r²SCAN+rVV10 shifted to the HSE06 gap run on C13H13F3N2O4S (P-1) finished: long-wavelength limit of the optical refractive index n_∞ = 1.71, clamped-ion dielectric permittivity ε(∞) = 2.93, refractive index n (λ = 589 nm) = 1.76, double refraction at long wavelengths = 0.265, refractive-index anisotropy at 589 nm = 0.317, Abbe value = 18
r²SCAN+rVV10 shifted to the HSE06 gap run on CsKCd2P2 (P-3m1) finished: long-wavelength limit of the optical refractive index n_∞ = 2.79, clamped-ion dielectric permittivity ε(∞) = 7.80, refractive index n (λ = 589 nm) = 3.02, double refraction at long wavelengths = 0.764, refractive-index anisotropy at 589 nm = 0.760, E_onset (direct absorption, α = 1/μm) = 1.11 eV
r²SCAN shifted to the HSE06 gap run on La(BH4)3 (Fm-3c) finished: long-wavelength limit of the optical refractive index n_∞ = 1.57, clamped-ion dielectric permittivity ε(∞) = 2.48, refractive index n (λ = 589 nm) = 1.60, Abbe value = 34, E_onset (direct absorption, α = 1/μm) = 6.08 eV, theoretical onset energy in excess of the band gap E_g = 0.00 eV
r²SCAN+rVV10 shifted to the HSE06 gap run on Ag2OsBr6 (R-3) finished: long-wavelength limit of the optical refractive index n_∞ = 2.77, clamped-ion dielectric permittivity ε(∞) = 7.67, refractive index n (λ = 589 nm) = 1.89, double refraction at long wavelengths = 0.622, refractive-index anisotropy at 589 nm = 0.529, E_onset (direct absorption, α = 1/μm) = 1.19 eV
r²SCAN shifted to the HSE06 gap run on AcScPuO6 (P-31c) finished: long-wavelength limit of the optical refractive index n_∞ = 2.05, clamped-ion dielectric permittivity ε(∞) = 4.21, refractive index n (λ = 589 nm) = 2.12, double refraction at long wavelengths = 0.154, refractive-index anisotropy at 589 nm = 0.186, E_onset (direct absorption, α = 1/μm) = 2.75 eV
r²SCAN+rVV10 shifted to the HSE06 gap run on Ba2Mg2As2O (P63/mmc) finished: long-wavelength limit of the optical refractive index n_∞ = 2.64, clamped-ion dielectric permittivity ε(∞) = 6.97, refractive index n (λ = 589 nm) = 3.06, double refraction at long wavelengths = 0.250, refractive-index anisotropy at 589 nm = 0.463, E_onset (direct absorption, α = 1/μm) = 2.28 eV
r²SCAN+U shifted to the HSE06 gap run on Sm2Mo2O7 (I4_1/a) finished: long-wavelength limit of the optical refractive index n_∞ = 2.40, clamped-ion dielectric permittivity ε(∞) = 5.76, refractive index n (λ = 589 nm) = 2.34, double refraction at long wavelengths = 0.005, refractive-index anisotropy at 589 nm = 0.018, E_onset (direct absorption, α = 1/μm) = 1.41 eV
r²SCAN+rVV10 shifted to the HSE06 gap run on K5AgO2Te (P4/mmm) finished: long-wavelength limit of the optical refractive index n_∞ = 1.81, clamped-ion dielectric permittivity ε(∞) = 3.27, refractive index n (λ = 589 nm) = 1.89, double refraction at long wavelengths = 0.097, refractive-index anisotropy at 589 nm = 0.125, Abbe value = 13
r²SCAN+rVV10 shifted to the HSE06 gap run on Tl3Pr2DyTe6 (C2/m) finished: long-wavelength limit of the optical refractive index n_∞ = 3.01, clamped-ion dielectric permittivity ε(∞) = 9.07, refractive index n (λ = 589 nm) = 3.59, double refraction at long wavelengths = 0.021, refractive-index anisotropy at 589 nm = 0.023, E_onset (direct absorption, α = 1/μm) = 2.16 eV
r²SCAN+rVV10 shifted to the HSE06 gap run on C7H7FN2S (P2_1/c) finished: long-wavelength limit of the optical refractive index n_∞ = 1.82, clamped-ion dielectric permittivity ε(∞) = 3.30, refractive index n (λ = 589 nm) = 1.87, double refraction at long wavelengths = 0.385, refractive-index anisotropy at 589 nm = 0.442, Abbe value = 20
r²SCAN+U shifted to the HSE06 gap run on Fe3V(PO4)4 (Pm) finished: long-wavelength limit of the optical refractive index n_∞ = 1.85, clamped-ion dielectric permittivity ε(∞) = 3.43, refractive index n (λ = 589 nm) = 1.93, double refraction at long wavelengths = 0.057, refractive-index anisotropy at 589 nm = 0.042, E_onset (direct absorption, α = 1/μm) = 2.49 eV
r²SCAN+rVV10 shifted to the HSE06 gap run on Na2UPu2Se6 (C2/m) finished: long-wavelength limit of the optical refractive index n_∞ = 2.52, clamped-ion dielectric permittivity ε(∞) = 6.36, refractive index n (λ = 589 nm) = 3.25, double refraction at long wavelengths = 0.482, refractive-index anisotropy at 589 nm = 1.522, E_onset (direct absorption, α = 1/μm) = 1.86 eV
r²SCAN+rVV10 shifted to the HSE06 gap run on ordered InAs0.25P0.75 (P-43m) finished: long-wavelength limit of the optical refractive index n_∞ = 3.11, clamped-ion dielectric permittivity ε(∞) = 9.67, refractive index n (λ = 589 nm) = 3.49, E_onset (direct absorption, α = 1/μm) = 1.19 eV, theoretical onset energy in excess of the band gap E_g = 0.04 eV, E_onset (direct absorption, α = 10/μm) = 2.51 eV
r²SCAN shifted to the HSE06 gap + SOC run on Ba4PbCl10 (R-3m) finished: long-wavelength limit of the optical refractive index n_∞ = 1.80, clamped-ion dielectric permittivity ε(∞) = 3.22, refractive index n (λ = 589 nm) = 1.83, double refraction at long wavelengths = 0.001, refractive-index anisotropy at 589 nm = 0.003, Abbe value = 29
r²SCAN+rVV10 shifted to the HSE06 gap run on Cs2NbI4Br2 (I4/mmm) finished: long-wavelength limit of the optical refractive index n_∞ = 2.09, clamped-ion dielectric permittivity ε(∞) = 4.38, refractive index n (λ = 589 nm) = 2.26, double refraction at long wavelengths = 0.028, refractive-index anisotropy at 589 nm = 0.065, E_onset (direct absorption, α = 1/μm) = 2.61 eV
r²SCAN shifted to the HSE06 gap + SOC run on Ca3PbPo4 (Pmmm) finished: long-wavelength limit of the optical refractive index n_∞ = 3.43, clamped-ion dielectric permittivity ε(∞) = 11.7, refractive index n (λ = 589 nm) = 3.14, double refraction at long wavelengths = 0.631, refractive-index anisotropy at 589 nm = 2.059, E_onset (direct absorption, α = 1/μm) = 1.21 eV